With DFT (r2SCAN), we obtain for tetragonal KIn4 (#139) a lowest q = 0 optical phonon frequency ν_opt (minus sign if imaginary) of 37.60 1/cm, a basal-plane ρe-ph at 300 K of 15.25 μΩ·cm, a phonon-limited resistivity along the c axis at 300 K of 57.19 μΩ·cm, a λ of 0.375 and an electronic mean free path at T = 300 K of 12.18 nm.
Calculations on amorphous Ge38Sb29Se33 (at.%) with r2SCAN+rVV10 (remark: a learned potential made the glass) yield a density of 5.32 g/cc.
Calculations on triclinic Y6PdBr10 (#2) with r2SCAN with spin–orbit coupling (remark: The undoped crystal's own electrons and holes change the coefficient by 10 μV/K or more up to 10¹⁹ per cm³ at 600 K and up to 10²⁰ at 900 K, and the second set's often at heavier doping and lower temperature too. Those values, of which some even have their sign reversed, hang on the gap, and on giving electrons and holes the same relaxation time. r2SCAN usually makes a gap too narrow. HSE06 gives these bands a gap of 0.72 eV) yield a zero-doping Seebeck coefficient at 300 K in the third most conductive principal direction of -251 uV/K, a zero-doping Seebeck coefficient at 600 K in the third most conductive principal direction of -264 uV/K and a zero-doping Seebeck coefficient at 900 K in the third most conductive principal direction of -224 uV/K.
With SCAN, we obtain for a neutral O interstitial (O_i) in tetragonal Pd5Sn7 (#107) (36-atom cell, Sn-rich) (remark: doubtful: it includes the strain energy of another functional's geometry) a defect formation enthalpy ΔHf of -1.6 eV.
With DFT (r2SCAN), we obtain for orthorhombic CaLaPdAu (#38) a minimum palladium–gold bond distance d_min of 2.94 Å, a minimum lanthanum–palladium bond distance d_min of 3.07 Å and a minimum calcium–gold bond distance d_min of 3.08 Å.
With r2SCAN with HSE06 band edges, we obtain for substitutional N on the O site (N_O) in monoclinic NbO2 (#14) (site 4e at 0.12 0.73 0.4, in the growth that favours it most) (remark: further charges may be stable) a charge-state -1 formation energy (EF at the VB maximum) of 1.64 eV.
With r2SCAN+rVV10 with HSE06 band edges, we obtain for the tetragonal MnF2(100)/tetragonal BaTiO3(110) interface a band offset VBM(MnF2) − VBM(BaTiO3) of 0.0408 eV and a band offset CBM(MnF2) − CBM(BaTiO3) of 1.57 eV.
Calculations on triclinic BaFe2(PO4)2 (#1) with r2SCAN+U and HSE06 yield a maximum longitudinal piezoelectric stress coefficient of 0.30 C/m2, a maximum d33 over all directions of 4.0 pC/N, a largest piezoelectric shear constant d of 9.5 pC/N, a hydrostatic d coefficient magnitude of 0.6 pC/N, a max. longitudinal piezo voltage constant g of 42.9 mV m/N and a largest squared electromechanical coupling coefficient for thickness vibration of 0.6 %.